Simulation summary

With PBEsol, we obtain for GaMg2 [P63/mmc] a cell volume of 121.1 Å³ and a number of atoms in the cell of 6.

Calculations on 2H graphite (carbon) with r2SCAN yield a unit cell volume (4 atoms) of 36.88 Å³.